Computed values

orthorhombic ordered W0.5Mo0.5S2 in Cmm2 by r²SCAN+SOC (remark: The undoped crystal's own electrons and holes change the coefficient by 10 μV/K or more up to 10¹⁸ per cm³ at 900 K, and the second set's often at heavier doping and lower temperature too. Those values hang on the gap, and on giving electrons and holes the same relaxation time. r2SCAN usually makes a gap too narrow. HSE06 gives these bands a gap of 1.49 eV) → undoped conductivity over relaxation time (600 K) 0.00022 ×10¹⁸ per Ω m s, undoped conductivity over relaxation time (900 K) 0.013 ×10¹⁸ per Ω m s
hexagonal As1 La1 Pd1 in P63/mmc by r²SCAN+SOC (remark: The undoped crystal's own electrons and holes change the coefficient by 10 μV/K or more up to 10²⁰ per cm³ at 300 K, up to 10²⁰ at 600 K and up to 10²⁰ at 900 K, and the second set's often at heavier doping and lower temperature too. Those values, of which some even have their sign reversed, hang on the overlap, and on giving electrons and holes the same relaxation time. r2SCAN can close a real gap. HSE06 gives these bands no gap) → undoped conductivity over relaxation time (300 K) 25 ×10¹⁸ per Ω m s, undoped conductivity over relaxation time (600 K) 29 ×10¹⁸ per Ω m s, undoped conductivity over relaxation time (900 K) 37 ×10¹⁸ per Ω m s
2H delafossite silver cobalt oxide by r²SCAN+U+SOC → undoped conductivity over relaxation time (900 K) 0.0010 ×10¹⁸ per Ω m s
SrP3 in C2/m by r²SCAN+SOC (remark: The undoped crystal's own electrons and holes change the coefficient by 10 μV/K or more up to 10¹⁹ per cm³ at 300 K, up to 10²⁰ at 600 K and up to 10²⁰ at 900 K, and the second set's often at heavier doping and lower temperature too. Those values hang on the gap, and on giving electrons and holes the same relaxation time. r2SCAN can close a real gap. HSE06 gives these bands a gap of 0.31 eV) → undoped conductivity over relaxation time (best conducting, 300 K) 2.0 ×10¹⁸ per Ω m s, undoped conductivity over relaxation time (best conducting, 600 K) 4.1 ×10¹⁸ per Ω m s, undoped conductivity over relaxation time (best conducting, 900 K) 7.4 ×10¹⁸ per Ω m s, undoped conductivity over relaxation time (second, 300 K) 0.52 ×10¹⁸ per Ω m s, undoped conductivity over relaxation time (second, 600 K) 1.7 ×10¹⁸ per Ω m s, undoped conductivity over relaxation time (second, 900 K) 3.5 ×10¹⁸ per Ω m s
hexagonal Mg1 Tl1 Y1 in P-62m by HSE06+SOC → undoped conductivity over relaxation time (a, 300 K) 21 ×10¹⁸ per Ω m s, undoped conductivity over relaxation time (a, 600 K) 22 ×10¹⁸ per Ω m s, undoped conductivity over relaxation time (a, 900 K) 24 ×10¹⁸ per Ω m s, undoped conductivity over relaxation time (c, 300 K) 54 ×10¹⁸ per Ω m s, undoped conductivity over relaxation time (c, 600 K) 57 ×10¹⁸ per Ω m s, undoped conductivity over relaxation time (c, 900 K) 63 ×10¹⁸ per Ω m s
orthorhombic Ge1 Mg1 Sr1 in Pnma by HSE06+SOC → undoped conductivity over relaxation time (c, 300 K) 0.00096 ×10¹⁸ per Ω m s, undoped conductivity over relaxation time (c, 600 K) 0.10 ×10¹⁸ per Ω m s, undoped conductivity over relaxation time (c, 900 K) 0.73 ×10¹⁸ per Ω m s
SrYCuTe2Se in Cmcm by r²SCAN+SOC (remark: The undoped crystal's own electrons and holes change the coefficient by 10 μV/K or more up to 10¹⁸ per cm³ at 900 K, and the second set's often at heavier doping and lower temperature too. Those values hang on the gap, and on giving electrons and holes the same relaxation time. r2SCAN usually makes a gap too narrow. HSE06 gives these bands a gap of 1.10 eV) → undoped conductivity over relaxation time (a, 600 K) 0.0033 ×10¹⁸ per Ω m s, undoped conductivity over relaxation time (a, 900 K) 0.073 ×10¹⁸ per Ω m s, undoped conductivity over relaxation time (b, 600 K) 0.0018 ×10¹⁸ per Ω m s, undoped conductivity over relaxation time (b, 900 K) 0.040 ×10¹⁸ per Ω m s, undoped conductivity over relaxation time (c, 600 K) 0.0012 ×10¹⁸ per Ω m s, undoped conductivity over relaxation time (c, 900 K) 0.026 ×10¹⁸ per Ω m s
tetragonal CsAuCl3 perovskite in I4/mmm by r²SCAN+SOC (remark: The undoped crystal's own electrons and holes change the coefficient by 10 μV/K or more up to 10¹⁸ per cm³ at 600 K and up to 10¹⁹ at 900 K, and the second set's often at heavier doping and lower temperature too. Those values, of which some even have their sign reversed, hang on the gap, and on giving electrons and holes the same relaxation time. r2SCAN usually makes a gap too narrow. HSE06 gives these bands a gap of 0.94 eV) → undoped conductivity over relaxation time (a, 300 K) 0.00046 ×10¹⁸ per Ω m s, undoped conductivity over relaxation time (a, 600 K) 0.17 ×10¹⁸ per Ω m s, undoped conductivity over relaxation time (a, 900 K) 1.5 ×10¹⁸ per Ω m s, undoped conductivity over relaxation time (c, 300 K) 3.2e-05 ×10¹⁸ per Ω m s, undoped conductivity over relaxation time (c, 600 K) 0.012 ×10¹⁸ per Ω m s, undoped conductivity over relaxation time (c, 900 K) 0.11 ×10¹⁸ per Ω m s
monoclinic ordered ZnSiSb0.5As1.5 in C2 by r²SCAN+SOC (remark: The undoped crystal's own electrons and holes change the coefficient by 10 μV/K or more up to 10¹⁸ per cm³ at 900 K, and the second set's often at heavier doping and lower temperature too. Those values hang on the gap, and on giving electrons and holes the same relaxation time. r2SCAN usually makes a gap too narrow. HSE06 gives these bands a gap of 1.29 eV) → undoped conductivity over relaxation time (600 K) 0.00027 ×10¹⁸ per Ω m s, undoped conductivity over relaxation time (900 K) 0.014 ×10¹⁸ per Ω m s
rhombohedral tin triphosphide (SnP3) in R-3m by HSE06+SOC → undoped conductivity over relaxation time (300 K) 300 ×10¹⁸ per Ω m s, undoped conductivity over relaxation time (600 K) 300 ×10¹⁸ per Ω m s, undoped conductivity over relaxation time (900 K) 300 ×10¹⁸ per Ω m s
monoclinic Cu2 Se3 Si1 Te1 Zn1 in Cm by HSE06+SOC → undoped conductivity over relaxation time (best conducting, 900 K) 0.0028 ×10¹⁸ per Ω m s, undoped conductivity over relaxation time (second, 900 K) 0.0017 ×10¹⁸ per Ω m s, undoped conductivity over relaxation time (third, 900 K) 0.0013 ×10¹⁸ per Ω m s
hexagonal As1 Ba1 Cu1 in P63/mmc by r²SCAN+SOC (remark: The undoped crystal's own electrons and holes change the coefficient by 10 μV/K or more up to 10²⁰ per cm³ at 300 K, up to 10²⁰ at 600 K and up to 10²⁰ at 900 K, and the second set's often at heavier doping and lower temperature too. Those values, of which some even have their sign reversed, hang on the overlap, and on giving electrons and holes the same relaxation time. r2SCAN can close a real gap. HSE06 gives these bands a gap of 0.10 eV) → undoped conductivity over relaxation time (300 K) 15 ×10¹⁸ per Ω m s, undoped conductivity over relaxation time (600 K) 18 ×10¹⁸ per Ω m s, undoped conductivity over relaxation time (900 K) 22 ×10¹⁸ per Ω m s
rhombohedral K1 Te2 Y1 in R-3m by HSE06+SOC → undoped conductivity over relaxation time (900 K) 0.00027 ×10¹⁸ per Ω m s
pyrite-type NiAs2 in Pa-3 by r²SCAN+SOC (remark: The undoped crystal's own electrons and holes change the coefficient by 10 μV/K or more up to 10²¹ per cm³ at 300 K, up to 10²¹ at 600 K and up to 10²¹ at 900 K, and the second set's often at heavier doping and lower temperature too. Those values hang on the overlap, and on giving electrons and holes the same relaxation time. r2SCAN can close a real gap. HSE06 gives these bands no gap) → undoped conductivity over relaxation time (300 K) 110 ×10¹⁸ per Ω m s, undoped conductivity over relaxation time (600 K) 120 ×10¹⁸ per Ω m s, undoped conductivity over relaxation time (900 K) 130 ×10¹⁸ per Ω m s
CaTiN2 in Pmmn by r²SCAN+SOC (remark: The undoped crystal's own electrons and holes change the coefficient by 10 μV/K or more up to 10¹⁸ per cm³ at 900 K, and the second set's often at heavier doping and lower temperature too. Those values hang on the gap, and on giving electrons and holes the same relaxation time. r2SCAN usually makes a gap too narrow. HSE06 gives these bands a gap of 1.84 eV) → undoped conductivity over relaxation time (600 K) 0.00018 ×10¹⁸ per Ω m s, undoped conductivity over relaxation time (900 K) 0.011 ×10¹⁸ per Ω m s
orthorhombic dicalcium silicide in Pnma by r²SCAN+SOC (remark: The undoped crystal's own electrons and holes change the coefficient by 10 μV/K or more up to 10¹⁸ per cm³ at 600 K and up to 10¹⁹ at 900 K, and the second set's often at heavier doping and lower temperature too. Those values, of which some even have their sign reversed, hang on the gap, and on giving electrons and holes the same relaxation time. r2SCAN usually makes a gap too narrow. HSE06 gives these bands a gap of 0.71 eV) → undoped conductivity over relaxation time (300 K) 5.2e-05 ×10¹⁸ per Ω m s, undoped conductivity over relaxation time (600 K) 0.025 ×10¹⁸ per Ω m s, undoped conductivity over relaxation time (900 K) 0.27 ×10¹⁸ per Ω m s
tetragonal Au1 Na2 in I4/mcm by r²SCAN+SOC (remark: The undoped crystal's own electrons and holes change the coefficient by 10 μV/K or more up to 10²¹ per cm³ at 300 K, up to 10²¹ at 600 K and up to 10²¹ at 900 K, and the second set's often at heavier doping and lower temperature too. Those values, of which some even have their sign reversed, hang on the overlap, and on giving electrons and holes the same relaxation time. r2SCAN can close a real gap) → undoped conductivity over relaxation time (300 K) 640 ×10¹⁸ per Ω m s, undoped conductivity over relaxation time (600 K) 630 ×10¹⁸ per Ω m s, undoped conductivity over relaxation time (900 K) 630 ×10¹⁸ per Ω m s
hexagonal Ba1 Nb1 O3 in P63/mmc by HSE06+SOC → undoped conductivity over relaxation time (a, 600 K) 0.0015 ×10¹⁸ per Ω m s, undoped conductivity over relaxation time (a, 900 K) 0.042 ×10¹⁸ per Ω m s, undoped conductivity over relaxation time (c, 600 K) 0.0044 ×10¹⁸ per Ω m s, undoped conductivity over relaxation time (c, 900 K) 0.12 ×10¹⁸ per Ω m s
monoclinic Se2 Sn1 Sr1 in Cm by HSE06+SOC → undoped conductivity over relaxation time (third, 300 K) 5.8e-06 ×10¹⁸ per Ω m s, undoped conductivity over relaxation time (third, 600 K) 0.0057 ×10¹⁸ per Ω m s, undoped conductivity over relaxation time (third, 900 K) 0.072 ×10¹⁸ per Ω m s
monoclinic Bi3 S6 Sc1 in P21/m by r²SCAN+SOC (remark: The undoped crystal's own electrons and holes change the coefficient by 10 μV/K or more up to 10¹⁹ per cm³ at 900 K, and the second set's often at heavier doping and lower temperature too. Those values hang on the gap, and on giving electrons and holes the same relaxation time. r2SCAN usually makes a gap too narrow. HSE06 gives these bands a gap of 1.07 eV) → undoped conductivity over relaxation time (best conducting, 600 K) 0.0036 ×10¹⁸ per Ω m s, undoped conductivity over relaxation time (best conducting, 900 K) 0.068 ×10¹⁸ per Ω m s, undoped conductivity over relaxation time (second, 600 K) 0.0022 ×10¹⁸ per Ω m s, undoped conductivity over relaxation time (second, 900 K) 0.049 ×10¹⁸ per Ω m s, undoped conductivity over relaxation time (third, 600 K) 0.0016 ×10¹⁸ per Ω m s, undoped conductivity over relaxation time (third, 900 K) 0.029 ×10¹⁸ per Ω m s
anti-Ruddlesden–Popper Ca4As2O in I4/mmm by HSE06+SOC → undoped conductivity over relaxation time (900 K) 4.1e-05 ×10¹⁸ per Ω m s
BaCu2GeS4 in P3121 by r²SCAN+SOC → undoped conductivity over relaxation time (900 K) 0.00081 ×10¹⁸ per Ω m s
Sn2TeSe6 in C2/m by r²SCAN+SOC (remark: The undoped crystal's own electrons and holes change the coefficient by 10 μV/K or more up to 10¹⁹ per cm³ at 600 K and up to 10²⁰ at 900 K, and the second set's often at heavier doping and lower temperature too. Those values, of which some even have their sign reversed, hang on the gap, and on giving electrons and holes the same relaxation time. r2SCAN usually makes a gap too narrow. HSE06 gives these bands a gap of 0.58 eV) → undoped conductivity over relaxation time (best conducting, 300 K) 0.0079 ×10¹⁸ per Ω m s, undoped conductivity over relaxation time (best conducting, 600 K) 0.47 ×10¹⁸ per Ω m s, undoped conductivity over relaxation time (best conducting, 900 K) 2.3 ×10¹⁸ per Ω m s, undoped conductivity over relaxation time (second, 300 K) 0.0050 ×10¹⁸ per Ω m s, undoped conductivity over relaxation time (second, 600 K) 0.38 ×10¹⁸ per Ω m s, undoped conductivity over relaxation time (second, 900 K) 2.1 ×10¹⁸ per Ω m s
Ba2YInSe5 in Cmc21 by r²SCAN+SOC → undoped conductivity over relaxation time (a, 900 K) 0.00068 ×10¹⁸ per Ω m s, undoped conductivity over relaxation time (b, 900 K) 0.00024 ×10¹⁸ per Ω m s, undoped conductivity over relaxation time (c, 900 K) 0.00040 ×10¹⁸ per Ω m s
tetragonal ordered BeSn0.5Ge0.5As2 in I-4 by HSE06+SOC → undoped conductivity over relaxation time (a, 600 K) 4.7e-05 ×10¹⁸ per Ω m s, undoped conductivity over relaxation time (a, 900 K) 0.0049 ×10¹⁸ per Ω m s, undoped conductivity over relaxation time (c, 600 K) 2.6e-05 ×10¹⁸ per Ω m s, undoped conductivity over relaxation time (c, 900 K) 0.0030 ×10¹⁸ per Ω m s
Bi2Cu2O2TeSe in P4mm by r²SCAN+SOC (remark: The undoped crystal's own electrons and holes change the coefficient by 10 μV/K or more up to 10²⁰ per cm³ at 300 K, up to 10²⁰ at 600 K and up to 10²¹ at 900 K, and the second set's often at heavier doping and lower temperature too. Those values, of which some even have their sign reversed, hang on the gap, and on giving electrons and holes the same relaxation time. r2SCAN can close a real gap. HSE06 gives these bands a gap of 0.24 eV) → undoped conductivity over relaxation time (300 K) 2.7 ×10¹⁸ per Ω m s, undoped conductivity over relaxation time (600 K) 7.7 ×10¹⁸ per Ω m s, undoped conductivity over relaxation time (900 K) 14 ×10¹⁸ per Ω m s
tetragonal Au1 La1 O1 in P4/nmm by HSE06+SOC → undoped conductivity over relaxation time (300 K) 0.0087 ×10¹⁸ per Ω m s, undoped conductivity over relaxation time (600 K) 0.54 ×10¹⁸ per Ω m s, undoped conductivity over relaxation time (900 K) 2.7 ×10¹⁸ per Ω m s
triclinic ordered Ge0.1875Si0.8125 in P1 by r²SCAN+SOC (remark: The undoped crystal's own electrons and holes change the coefficient by 10 μV/K or more up to 10¹⁹ per cm³ at 900 K, and the second set's often at heavier doping and lower temperature too. Those values hang on the gap, and on giving electrons and holes the same relaxation time. r2SCAN usually makes a gap too narrow. HSE06 gives these bands a gap of 1.07 eV) → undoped conductivity over relaxation time (best conducting, 600 K) 0.0099 ×10¹⁸ per Ω m s, undoped conductivity over relaxation time (best conducting, 900 K) 0.20 ×10¹⁸ per Ω m s, undoped conductivity over relaxation time (second, 600 K) 0.0097 ×10¹⁸ per Ω m s, undoped conductivity over relaxation time (second, 900 K) 0.19 ×10¹⁸ per Ω m s, undoped conductivity over relaxation time (third, 600 K) 0.0092 ×10¹⁸ per Ω m s, undoped conductivity over relaxation time (third, 900 K) 0.18 ×10¹⁸ per Ω m s
kesterite copper zinc germanium selenide by r²SCAN+SOC (remark: The undoped crystal's own electrons and holes change the coefficient by 10 μV/K or more up to 10¹⁹ per cm³ at 600 K and up to 10²⁰ at 900 K, and the second set's often at heavier doping and lower temperature too. Those values, of which some even have their sign reversed, hang on the gap, and on giving electrons and holes the same relaxation time. r2SCAN usually makes a gap too narrow. HSE06 gives these bands a gap of 0.99 eV) → undoped conductivity over relaxation time (a, 300 K) 0.0044 ×10¹⁸ per Ω m s, undoped conductivity over relaxation time (a, 600 K) 0.20 ×10¹⁸ per Ω m s, undoped conductivity over relaxation time (a, 900 K) 0.95 ×10¹⁸ per Ω m s, undoped conductivity over relaxation time (c, 300 K) 0.0052 ×10¹⁸ per Ω m s, undoped conductivity over relaxation time (c, 600 K) 0.21 ×10¹⁸ per Ω m s, undoped conductivity over relaxation time (c, 900 K) 0.92 ×10¹⁸ per Ω m s
monoclinic As3 Sb1 Se6 in P21/m by r²SCAN+SOC (remark: The undoped crystal's own electrons and holes change the coefficient by 10 μV/K or more up to 10¹⁸ per cm³ at 600 K and up to 10¹⁹ at 900 K, and the second set's often at heavier doping and lower temperature too. Those values, of which some even have their sign reversed, hang on the gap, and on giving electrons and holes the same relaxation time. r2SCAN usually makes a gap too narrow. HSE06 gives these bands a gap of 0.91 eV) → undoped conductivity over relaxation time (300 K) 2e-05 ×10¹⁸ per Ω m s, undoped conductivity over relaxation time (600 K) 0.021 ×10¹⁸ per Ω m s, undoped conductivity over relaxation time (900 K) 0.25 ×10¹⁸ per Ω m s
NaCl-type terbium arsenide by HSE06 → undoped conductivity over relaxation time (300 K) 78 ×10¹⁸ per Ω m s, undoped conductivity over relaxation time (600 K) 79 ×10¹⁸ per Ω m s, undoped conductivity over relaxation time (900 K) 82 ×10¹⁸ per Ω m s
monoclinic Au2 P3 in C2/m by HSE06+SOC → undoped conductivity over relaxation time (third, 300 K) 0.89 ×10¹⁸ per Ω m s, undoped conductivity over relaxation time (third, 600 K) 1.6 ×10¹⁸ per Ω m s, undoped conductivity over relaxation time (third, 900 K) 2.6 ×10¹⁸ per Ω m s